Calculated properties

When Zn2MnS3 (Cc) is calculated with DFT-r2SCAN, the mean local plus induced spin moment per Mn atom is 4.92 μ_B.